Calculated properties

We ran HSE06 hybrid DFT on Mn2Co2Pd2GaAl (P-4m2) and found that its total spin moment is 11.31 μB per formula unit. When potassium strontium tantalum oxide (KSrTa2O6) (P4/mmm, No. 123) is calculated with DFT (PBE), the total spin moment is 0.00 μB per formula unit. When nickel niobium oxide (Ni4Nb2O9) (Pbcn, No. 60) is calculated with r2SCAN+U, the total spin moment is 0.00 μB per formula unit. When cesium rubidium palladium germanide (CsRbPdGe2) (C2, No. 5) is calculated with r2SCAN+rVV10, the total spin moment is 0.00 μB per formula unit. When Ba4PoS3 (C2/m) is calculated with r2SCANh, the total spin moment is 0.00 μB per formula unit. When RbIn3Br4 (P-1) is calculated with r2SCAN+rVV10, the total spin moment is 0.00 μB per formula unit. We ran r2SCAN meta-GGA on cesium lead fluoride (Cs2PbF4) (Pbcn, No. 60) and found that its total spin moment is 0.00 μB per formula unit. We ran r2SCAN meta-GGA on strontium vanadium ruthenium oxide (Sr3VRu2O9) (P63/mmc, No. 194) and found that its total spin moment is 0.00 μB per formula unit. When lanthanum manganese tin nitride (LaMn2Sn2N) (Cmmm, No. 65) is calculated with HSE06 hybrid DFT, the total spin moment is 0.00 μB per formula unit. We ran r2SCAN meta-GGA on CuPt-ordered GaAlAs2 (R3m) and found that its total spin moment is 0.00 μB per formula unit. When TaIrCo4 intermetallic (F-43m, No. 216) is calculated with HSE06 hybrid DFT, the total spin moment is 7.93 μB per formula unit. We ran DFT (PBEsol) on Rb2CoF4 (I4/mmm) (remark: other calculations of this phase find no net moment) and found that its total spin moment is 3.00 μB per formula unit. When RbSnI3 (Cmcm) is calculated with r2SCAN meta-GGA, the total spin moment is 0.00 μB per formula unit. We ran DFT (PBE) on PtCoAl2 (P4/mmm) and found that its total spin moment is 0.76 μB per formula unit. When cesium telluride (Cs2Te2) (Pbam, No. 55) is calculated with r2SCAN meta-GGA, the total spin moment is 0.00 μB per formula unit. We ran r2SCAN+U on lithium cobalt vanadium fluoride (LiCoVF6) (P42nm, No. 102) and found that its total spin moment is 0.00 μB per formula unit. When FePdNi4 intermetallic (F-43m, No. 216) is calculated with mBEEF (remark: doubtful; another spin order may be lower), the total spin moment is 5.96 μB per formula unit. When LaCuPt2Se4 (P42/mmc) is calculated with r2SCAN+rVV10, the total spin moment is 0.00 μB per formula unit. We ran r2SCAN+rVV10 on potassium magnesium nickel fluoride (K2MgNiF6) (P4/mmm, No. 123) and found that its total spin moment is 0.00 μB per formula unit. We ran DFT (PBE) on Zr3Sn intermetallic (Fm-3m, No. 225) and found that its total spin moment is 0.87 μB per formula unit. We ran r2SCAN+rVV10 on rubidium potassium telluride (Rb2KTe3) (Pbam, No. 55) and found that its total spin moment is 0.00 μB per formula unit. We ran r2SCAN meta-GGA on terbium chromium telluride (Tb6CrTe2) (P-62m, No. 189) (remark: 4f moments left out) and found that its total spin moment is 0.87 μB per formula unit. We ran DFT (PBE) on barium zirconium sulfide (BaZr6S8) (R-3, No. 148) and found that its total spin moment is 0.00 μB per formula unit. We ran r2SCAN meta-GGA on chromium manganese iron antimonide (CrMnFeSb) (F-43m, No. 216) and found that its total spin moment is 2.0 μB per formula unit.